Computed values

[DFT (PBEsol)] Hg₃ZnS₄ (P6₃mc, no. 186): energy of mixing from ZnS and HgS in the P63mc structure = 9.273 meV/atom